First-principles data

Q: What does HSE06 give for Pd$_8$In$_2$Se (Immm)?
A: The calculated band gap is 0.00 eV.